First-principles data

formula, symmetry, theory, reflectance at a wavelength of 450 nm [%], reflectance at a wavelength of 550 nm [%], reflectance at a wavelength of 633 nm [%], reflectance at a wavelength of 650 nm [%]
CaYCu2Si2, P-3m1, r2SCAN meta-GGA, 42, 58, 65, 65
Ni2AuSe3, P-3m1, r2SCAN meta-GGA, 56, 58, 60, 60
Y2InSi2, Pbam, r2SCAN meta-GGA, 51, 54, 55, 55
YSc3Pt2, Pmc21, r2SCAN meta-GGA, 40, 48, 52, 52
CaRhIr, Imma, r2SCAN meta-GGA, 70, 70, 73, 73
TiMoGaC, P-6m2, r2SCAN meta-GGA, 49, 45, 53, 54
Nb5Ag, Cmmm, r2SCAN meta-GGA, 56, 63, 66, 67
Hf3C2, Fddd, r2SCAN meta-GGA, 41, 45, 47, 47
Sr4Ag2Ga, R-3m, r2SCAN meta-GGA, 46, 58, 68, 70
Y3Ru2Ge7, Cmmm, r2SCAN meta-GGA, 52, 51, 52, 51
HfPS, Immm, r2SCAN meta-GGA, 41, 35, 31, 31
La2Ta3Si4, P21/c, r2SCAN meta-GGA, 47, 49, 50, 51
Pd7Cu3, C2/m, r2SCAN meta-GGA, 62, 66, 69, 70
Hf2Fe3Ir, P63/mmc, r2SCAN meta-GGA, 58, 58, 60, 61
LaRuIn, C2/m, r2SCAN meta-GGA, 44, 47, 47, 46
NbVWMo2, P21/m, r2SCAN meta-GGA, 58, 58, 60, 61